rMS-RPBEl gives the point defect Cl_Te (next to 2 Sb and 1 Sc) in ScSbSe2Te (P1) (sublattice concentration 1/6) (remark: doubtful: it includes the strain energy of another functional's geometry) a substitution energy E_sub of 0.2 eV.